Simulation summary

According to DFT (r2SCAN), Si on Ge's site next to a vacancy of O in α-quartz GeO2 in P3121 (remark: Si_Ge–v_O(+2) may not be converged) has an Eb for Si_Ge (q = 0) + V_O (q = +2) → (Si_Ge–V_O) (q = +2) (energy released on pairing) of -0.09 eV.
According to DFT (r2SCAN), CaC2-type GdC2 has a mean atoms-in-molecules (AIM) basin volume for Gd of 15.8 Å³ and a mean atoms-in-molecules (AIM) basin volume for C of 13.8 Å³.
At the DFT (r2SCAN) level, Ca3Y2UN6 in C2/m shows an electric field gradient (EFG) Vzz at yttrium nuclei of 5.18 ×10²¹ V/m², an Y quadrupolar asymmetry parameter ηQ of 0.05, an electric field gradient (EFG) Vzz at uranium nuclei of 14.8 ×10²¹ V/m² and a U quadrupolar asymmetry parameter ηQ of 0.11.
According to DFT (r2SCAN), the (001) facet of ZnGa3Al2As6 in P-4m2 has a specific surface energy of 0.76 J/m2.
At the DFT (r2SCAN) level, RbCuMnSe2 in I-4m2 shows a total magnetic moment per atom of 0.00 μ_B/atom.
At the HLE17 level, rocksalt CaO (-3.6% biaxial strain in the (110) plane, other dimensions held) shows a direction-averaged hole mass mh (harmonic mean) of 1.011 m_e.
At the r2SCAN with spin–orbit coupling level, holes in antipolar orthorhombic ZrO2 shows a Seebeck coefficient S at T = 900 K and doping concentration 1e+18 cm⁻³ of 778 uV/K, a Seebeck coefficient S at T = 900 K and doping concentration 1e+19 cm⁻³ of 579 uV/K, a Seebeck coefficient S at T = 900 K and doping concentration 1e+20 cm⁻³ of 381 uV/K and a Seebeck coefficient S at T = 900 K and doping concentration 1e+21 cm⁻³ of 182 uV/K.
According to hybrid DFT (HSE06), Cd2Zn5Fe2S10 in P-4 has a calculated direct gap Eg^dir of 1.95 eV.
According to DFT (r2SCAN), NbPd12Cu6 in R-3 has a Nb 4d contribution to N(EF) in states per eV per Nb atom of 0.62, a Pd 4d contribution to N(EF) in states per eV per Pd atom of 0.31 and a Cu 3d contribution to N(EF) in states per eV per Cu atom of 0.13.
At the r2SCAN+rVV10 level, a cubic BaSnO3 (100)/cubic CsAu (100) stack, lattice match 2 shows an ideal work of separation of 0.821 J/m2, a closest atomic contact across the interface of 2.89 Å and an interfacial dipole of 3.65 eV.
According to r2SCAN with HSE06 band edges, a W-on-Sb substitution (WSb) in Mg2GaSbN4 in Pmn21 (remark: further charges may be stable) has a trap level Et − Ev (+1/0) of 2.61 eV and a trap depth Ec − Et (+1/0) of 0.03 eV.
At the DFT (r2SCAN) level, HfIr6Si4 in P-6m2 shows a number of electrons in occupied 5d states per Hf atom of 2.8, a Hf 5d-band center vs. EF (occupied states) of -3.54 eV, a number of electrons in occupied 5d states per Ir atom of 8.1, an Ir 5d-band center vs. EF (occupied states) of -3.86 eV, a number of electrons in occupied 3p states per Si atom of 2.8 and a Si 3p-band center vs. EF (occupied states) of -5.43 eV.